DFT results

[r²SCAN] ordered Cs2K0.5Li0.5GaF6 [R-3m, #166]: conduction-band Fröhlich electron–phonon coupling constant = 4.94, conduction-band polaron binding energy = 162 meV, electron-polaron mass m_pol = 1.8 m_e, mean LO phonon frequency ωLO = 30 meV
[r²SCAN] KYb(CO3)2 [C2/c, #15]: bulk elastic modulus = 64 GPa